Calculated properties

monoclinic C16H12Cl4N2O2 in #15 by r²SCAN+rVV10 => effective mass of holes in the b direction 9.3 m0, hole effective mass at 8° from the normal to the bc plane 14 m0, hole eff. mass (8° from c) 20 m0
MgMn5Se6 in C2/m by r²SCAN => effective mass of holes at an angle of 12° to [101] 0.41 m0, effective mass of holes at an angle of 12° to [10−1] 0.46 m0, effective mass of holes in the b direction 0.68 m0